Compound & Space group & Theory & Daylight through a 10 nm film [%] & Width of hyperbolic range [eV] & Mean interband ε2 from 800 to 2500 nm \\
\hline
CaSc5S6 & C2/m, #12 & r2SCAN & 83 & 0.00 & 11 \\
Ba3ScTe5 & P6_3/mcm, #193 & r2SCAN+rVV10 & 62 & 0.79 & 1.2 \\
KRhPaS3 & Cmcm, #63 & r2SCAN & 57 & 0.25 & 5.7 \\